First-principles data

According to rev-vdW-DF2, In1 Se3 (space group P1, No. 1) has a volume of the conventional unit cell (8 atoms) of 230.6 Å³. According to r2SCAN, Au4AgSn (space group Cmmm) has a volume of the conventional unit cell of 222.9 Å³ and a number of atoms in the cell of 12.